DFT results

* TcRb₂I₂Cl₄ [I4/mmm, no. 139]: r2SCAN+rVV10 magnetic moment 0.00 μ_B/atom
* LiAgPuCl6 [P-31c]: r2SCAN+rVV10 shifted to the HSE06 gap calculated absorption edge offset above Eg 0.04 eV, photon energy hν at the 10 per micron onset of direct absorption 2.38 eV, direct optical absorption coefficient α at λ = 589 nm 6.2 per μm, limiting efficiency of a 0.5-micrometre-thick solar cell based on the direct absorption spectrum 22.2 %
* Ga₃Sc₂Ca [P4/mmm, no. 123]: DFT-r2SCAN formation energy from the elements -0.58 eV per atom
* Cd2ZnSe2Te [I-4m2]: DFT (LDA) bulk modulus B0 58 GPa